Ba4Ge4H in Pmm2 by r²SCAN+rVV10 => density 5.33 g/cm³, cohesive energy 3.75 eV/atom, states at Fermi level 0.309 per eV per atom